As$_3$LaZn$_3$ (Pnma), aluminum-for-zinc substitution, 4c site (0.05, 0.25, 0.77); r2SCAN with HSE06 band edges (remark: further charges may be stable); E(+/0) - E$_{VBM}$ 0.44 eV; E$_{CBM}$ - E(+/0) 0.01 eV